First-principles data

At the r2SCAN+rVV10 level, Pb6BaNa (#123) shows a volume of the conventional unit cell of 245.4 Å³ and a number of atoms in the cell of 8.

According to SevenNet-0 (machine-learned potential), CoYSi2 (#63) has a volume of the conventional unit cell (Z = 4) of 262.2 Å³.

According to vdW-DF-cx, Li3BC2 (#12) has a volume of the conventional unit cell of 694.1 Å³, a number of formula units Z of 12 and a volume per atom of 9.640 Å³.

At the PET-OMat-S (machine-learned potential) level, BiBe2I (#156) (remark: doubtful: it relaxed to a cell whose proportions differ from the given one's by over 8%) shows a volume of the conventional unit cell of 114.8 Å³ and a number of atoms in the cell of 4.

At the r2SCAN+D4 level, As2O3 (#5) shows a volume of the conventional unit cell of 336.6 Å³ and a number of atoms in the cell of 20.

At the r2SCAN meta-GGA level, wurtzite HgTe shows a volume of the conventional unit cell (Z = 2) of 142.5 Å³.

According to r2SCAN meta-GGA, SrBa2F6 (#71) has a volume of the conventional unit cell of 333.9 Å³ and a number of atoms in the cell of 18.

According to r2SCAN meta-GGA, NdRu2BeC (Cmcm) has a volume of the conventional unit cell (Z = 4) of 294.0 Å³ and a volume per atom of 14.70 Å³.

At the PET-MAD-S 1.6 (machine-learned potential) level, InZnAuBa (#160) shows a volume of the conventional unit cell (hexagonal axes) of 332.7 Å³ and a number of formula units Z of 3.

According to r2SCANh, MgLiAs (#216) has a volume of the conventional unit cell of 233.3 Å³, a number of formula units Z of 4 and a volume per atom of 19.44 Å³.

According to PET-OMat-S (machine-learned potential), SiGe2N4 (#11) has a volume of the conventional unit cell of 167.7 Å³ and a number of formula units Z of 2.

According to r2SCAN+rVV10, Rh2BaP2 (#139) has a volume of the conventional unit cell (Z = 2) of 195.6 Å³.

According to GGA-PBE, Mo2W (#164) has a volume of the conventional unit cell of 47.81 Å³ and a number of atoms in the cell of 3.

At the GGA-PBEsol level, NbAlPb2O6 (#123) shows a volume of the conventional unit cell of 121.3 Å³ and a number of atoms in the cell of 10.

At the r2SCAN+rVV10 level, GaNiInF6 (#149) shows a volume of the conventional unit cell (Z = 1) of 138.0 Å³ and a volume per atom of 15.33 Å³.

According to r2SCAN meta-GGA, PbSnZn2Te4 (R3m) has a volume of the conventional unit cell (hexagonal axes) of 675.7 Å³ and a number of formula units Z of 3.

At the r2SCAN+U level, Al2Ni2O5 (#51) shows a volume of the conventional unit cell of 668.2 Å³, a number of atoms in the cell of 72 and a volume per atom of 9.280 Å³.

At the SevenNet-0+D3(BJ) (machine-learned potential) level, BiBa5AsO2 (#8) shows a volume of the conventional unit cell of 598.1 Å³ and a number of formula units Z of 2.

According to mBEEF, CuAgHgSiS4 (I-4) has a volume of the conventional unit cell of 335.1 Å³, a number of atoms in the cell of 16 and a volume per atom of 20.94 Å³.

At the r2SCAN+rVV10 level, Pb2InTe2Br (Immm) shows a volume of the conventional unit cell (12 atoms) of 411.8 Å³.

At the r2SCAN+D3(BJ) level, InBiTeS2 (#6) shows a volume of the conventional unit cell (Z = 2) of 272.5 Å³.

At the r2SCAN meta-GGA level, SnLiTe2 (#141) shows a volume of the conventional unit cell of 445.3 Å³ and a number of atoms in the cell of 16.

At the PET-MAD-S 1.6 (machine-learned potential) level, MoWTaP3 (#156) shows a volume of the conventional unit cell (Z = 1) of 89.27 Å³ and a volume per atom of 14.88 Å³.

According to r2SCAN meta-GGA, PON (I212121) has a volume of the conventional unit cell of 149.3 Å³ and a number of formula units Z of 4.